{"formula": "BaGe2As2", "sg": "P42mc", "xc": "r2SCAN and r2SCAN+rVV10", "electronic permittivity": 12.4, "ionic permittivity": 6.98, "refractive index": 3.52, "birefringence": 0.251, "reflectance below the gap": 0.310, "electronic polarisability [Å³ per formula unit]": 25.0}
{"formula": "CuMnIn4S8", "sg": "R3m", "case": "at 600 K", "xc": "r2SCAN", "cubic forces at classical thermal displacements percent of harmonic": 29, "four phonon percent of heat carrying phonons scattering": 14, "tunnelling percent of conductivity": 18}
{"formula": "lanarkite-type Pb₂O(SeO₄)", "xc": "r2SCAN", "highest polar longitudinal frequency [cm-1]": 891}
{"formula": "wurtz-stannite AgCd₂GaS₄", "xc": "r2SCAN", "isochoric specific heat at 298 K [J/(g K)]": 0.346}
{"formula": "monoclinic Sb₂Te₅", "sg": "C2/m", "case": "negative charge carriers (e⁻)", "xc": "r2SCAN + SOC", "remark": "The undoped crystal's own electrons and holes change the coefficient by 10 μV/K or more up to 10¹⁹ per cm³ at 600 K and up to 10¹⁹ at 900 K, and the second set's often at heavier doping and lower temperature too. Those values hang on the gap, and on giving electrons and holes the same relaxation time. r2SCAN usually makes a gap too narrow. HSE06 gives these bands a gap of 0.49 eV", "highest power factor over relaxation time (300 K) [×10¹⁰ W/(m K² s)]": 9.1, "highest power factor over relaxation time (600 K) [×10¹⁰ W/(m K² s)]": 27}
{"formula": "film of Ti₅Al₂C₃(0001) [R3̄m] on AlN(0001)A [P6₃mc]", "xc": "r2SCAN+rVV10", "remark": "this method failed a lab check: work of separation", "work of separation [J/m²]": 4.42}
{"formula": "tetragonal SrOsSi", "sg": "P4/nmm", "xc": "optB86b-vdW", "energy of formation [eV per atom]": -0.39}
{"formula": "orthorhombic Sr₃ZrF₁₀", "sg": "Cmcm", "xc": "r2SCAN", "energy above hull [meV/atom]": 2, "cohesive energy [eV/atom]": 5.62, "density [g/cm³]": 4.67}
{"formula": "Ba2Cu2PtO6", "sg": "Cm", "xc": "r2SCAN+U", "energy above hull [meV/atom]": 121, "density [g/cm³]": 7.26, "formation energy with spin-orbit coupling [eV/atom]": -1.578}
{"formula": "tetragonal ZnInAlS₄", "sg": "I4̄", "xc": "r2SCAN", "field gradient Vzz (Zn) [×10²¹ V/m²]": -0.79, "field gradient's asymmetry (Zn)": 0.00, "quadrupole coupling size (Zn) [MHz]": 2.32, "highest NQR line (Zn) [MHz]": 0.697, "field gradient Vzz (In) [×10²¹ V/m²]": 3.33, "field gradient's asymmetry (In)": 0.00}
{"formula": "monoclinic MgCoTe₃", "sg": "C2/m", "xc": "r2SCAN+rVV10", "net moment [μB per atom]": 0.00}
{"formula": "tetragonal MnNi₃Zn₂", "sg": "P4/mmm", "xc": "r2SCAN", "energy of formation [eV per atom]": -0.25}